First-principles data

At the DFT-PBE level, Li3SbTe4 in I-42m shows a unit cell volume of 524.4 Å³ and a number of atoms in the cell of 16.
According to DFT-r2SCAN, Mg3GeSe4 in Cmmm has a volume of the unit cell (Z = 2) of 338.4 Å³.
At the DFT-PBEsol level, MoPtNi in Imm2 shows a unit cell volume of 80.85 Å³ and a number of atoms in the cell of 6.
At the DFT-r2SCAN level, NaIF4 in I4/mcm shows a volume of the conventional unit cell of 376.3 Å³, a number of formula units Z of 4 and a volume per atom of 15.68 Å³.
At the DFT-r2SCAN level, BiPaO4 in I4_1/amd shows a unit cell volume (24 atoms) of 327.8 Å³ and a volume per atom of 13.66 Å³.
At the DFT-r2SCAN level, ZrPt6Ag in P4/mmm shows a unit cell volume (8 atoms) of 127.9 Å³ and a volume per atom of 15.99 Å³.
At the DFT-r2SCAN level, NaMoF4 in C2/c shows a cell volume of 316.1 Å³ and a number of atoms in the cell of 24.
According to revPBE, NiPS3 in C2/m (remark: it relaxed far from the starting structure) has a unit-cell volume of 539.2 Å³ and a number of atoms in the cell of 20.
According to PET-MAD-S 1.6 (machine-learned potential), ScInGa2O6 in R3 has a unit-cell volume (hexagonal axes, 30 atoms) of 324.2 Å³.
According to DFT-PBEsol, cubic SrSnO3 in Pm-3m has a cell volume (Z = 1) of 69.67 Å³.
At the r2SCAN+rVV10 level, Sr2SeS in R-3m shows a cell volume V (hexagonal axes) of 345.2 Å³, a number of formula units Z of 3 and a volume per atom of 28.77 Å³.
At the DFT-PBEsol level, Ti2NbRu6Al3 in P-3m1 shows a volume of the conventional unit cell (Z = 1) of 166.9 Å³.
According to DFT-r2SCAN, La2CuZn4 in P4/nmm has a unit cell volume (14 atoms) of 286.0 Å³.
At the rigid-ion Morse (force field) level, Zn4Sn2SiGeO12 in R3 shows a unit cell volume (hexagonal axes) of 602.4 Å³ and a number of formula units Z of 3.
At the SevenNet-0 (machine-learned potential) level, Co3Cu2Ni in C2/m shows a volume of the unit cell (Z = 2) of 135.3 Å³.
At the MACE-MPA-0 (machine-learned potential) level, MnPb2 in I4/mcm (remark: not the ground state) shows a volume of the conventional unit cell (12 atoms) of 294.0 Å³.